Simulation summary

compound & space group & theory & result \\
\hline
ReO3-type ScF$_{3}$ & - & BEEF-vdW & unit cell volume (Z = 1) 68.16 Å³; volume per atom 17.04 Å³ \\
Mn3Ni2RhP3 & Amm2 & DFT (r2SCAN) & unit cell volume (Z = 2) 223.9 Å³ \\
orthorhombic Ni$_{3}$CoHf$_{2}$Si$_{4}$ & C222 & DFT (PBE) & unit cell volume 271.7 Å³; number of formula units Z 2 \\
Ru2Te3 & R-3 & HISS & unit cell volume (hexagonal axes) 676.1 Å³; number of atoms in the cell 30 \\
KHO & Cmc21 & r2SCAN+D3(BJ)+SOC & unit cell volume (12 atoms) 158.9 Å³; volume per atom 13.24 Å³ \\
Ba3SrO3 & P-1 & DFT (r2SCAN) & unit cell volume (Z = 10) 2099 Å³; volume per atom 29.98 Å³ \\
TiO2 & P6422 & GFN1-xTB (tight binding) & unit cell volume (Z = 3) 153.2 Å³ \\
orthorhombic YF3 & Pnma & DFT (r2SCAN) & unit cell volume (Z = 4) 191.5 Å³ \\